First-principles data

| formula | symmetry | system | expt. | theory | result |
|---|---|---|---|---|---|
| orthorhombic MgSiN2 | Pna21 | N 1s core level, reference: TiN, in space group 225 | - | r²SCAN | core-level binding energy referenced to the VBM 395.22 eV; core-level shift -1.95 eV; initial-state term of the binding energy shift ΔE<sub>B</sub> -3.61 eV; relaxation contribution to the binding energy shift 1.66 eV |
| Cs1 Sb1 Se2(100) surface | P2<sub>1</sub>/c | terminated by CsSe over Se, from the bulk band edges | - | HSE06 | surface electron affinity χ 2.52 eV |
| Al2 As3 Ga1 | C222<sub>1</sub> | - | - | PBEsol | static k value 12.7 |
| Ca2FeCrO5 | Pnma | - | - | r2SCAN+U | ΔH<sub>f</sub> -2.63 eV per atom |
| Ge1 Mg1 O3 | Pmma | - | Ge1 Mg1 O3 (ilmenite, R-3): density = 4.97 g/cm³ | r²SCAN | E<sub>hull</sub> 81 meV per atom; cohesive energy 5.09 eV per atom; density 4.20 g/cm3 |
| C4 Hf1 Ta1 V2 | C2/m | +1.5% uniaxial strain along [100] | - | r²SCAN | longest center-to-vertex distance in the Hf coordination polyhedron 2.257 Å; strain averaged over the two transverse directions -0.325 % |
| Cd2 Ni3 Sn1 | P6/mmm | - | - | r²SCAN | net spin moment 0.00 μB per atom |
| spinel MgIn<sub>2</sub>S<sub>4</sub> | - | - | - | r²SCAN | Mg phonon band center 245 cm⁻¹; In phonon band center 118 cm⁻¹; S phonon band center 241 cm⁻¹ |